Calculated properties

When Nb3Be3Ga2 in Cmcm, orthorhombic is calculated with r2SCAN, the absorption cross section per particle volume (C_abs/V) for a small sphere immersed in water, 400 to 700 nm is 13 μm²/μm³ and the absorption cross section per particle volume (C_abs/V) for a small sphere immersed in water, 700 to 1350 nm is 5.0 μm²/μm³.

We ran r2SCAN on Sm3Tl5 in Cmcm, orthorhombic and found that its absorption cross section per particle volume (C_abs/V) for a small sphere immersed in water, 400 to 700 nm is 15 μm²/μm³ and its absorption cross section per particle volume (C_abs/V) for a small sphere immersed in water, 700 to 1350 nm is 4.6 μm²/μm³.

We ran r2SCAN on Zr3RhPd2Al3 in P-62m, hexagonal and found that its absorption cross section per particle volume (C_abs/V) for a small sphere immersed in water, 400 to 700 nm is 15 μm²/μm³ and its absorption cross section per particle volume (C_abs/V) for a small sphere immersed in water, 700 to 1350 nm is 4.3 μm²/μm³.

When Hf5NbRu6 in Immm, orthorhombic is calculated with r2SCAN, the absorption cross section per particle volume (C_abs/V) for a small sphere immersed in water, 400 to 700 nm is 9.8 μm²/μm³ and the absorption cross section per particle volume (C_abs/V) for a small sphere immersed in water, 700 to 1350 nm is 4.9 μm²/μm³.